According to r2SCAN+U, Rb$_{4}$CuZn$_{3}$F$_{12}$ (I4/mmm) has an energy above hull of 8 meV/atom and a density of 4.97 g/cm³.
According to hybrid DFT (HSE06), K2YbI4 (I4/mmm) has a calculated band gap of 3.1 eV.